{"compound": "HfNb3V8", "space_group": "P3m1", "method": "DFT-r2SCAN", "reflectance (450 nm) [%]": 61, "reflectance (550 nm) [%]": 64, "reflectance (633 nm) [%]": 63, "reflectance (650 nm) [%]": 63}
{"compound": "rhombohedral gadolinium nickel boride (GdNi12B6)", "space_group": "R-3m", "method": "DFT-r2SCAN", "mean Bader charge (Gd) [e]": 1.75, "mean Bader charge (Ni) [e]": -0.01, "mean Bader charge (B) [e]": -0.28}
{"compound": "Ca2Ni4InSb3", "space_group": "P-4m2", "system": "neutral Ca vacancy, 30-atom cell", "method": "r²SCAN+rVV10", "density of states within about 0.4 eV of the Fermi level [states/eV per atom]": 0.551}
{"compound": "monoclinic K3OsO4(OH)2", "space_group": "P21/m", "method": "DFT-r2SCAN", "electrons per atom (filled shells, K 3p)": 6.0, "band centre from the valence band top (filled shells, K 3p) [eV]": -13.14, "electrons per atom (filled shells, Os 5d)": 4.8, "band centre from the valence band top (filled shells, Os 5d) [eV]": -6.29, "electrons per atom (filled shells, O 2p)": 4.9, "band centre from the valence band top (filled shells, O 2p) [eV]": -3.61}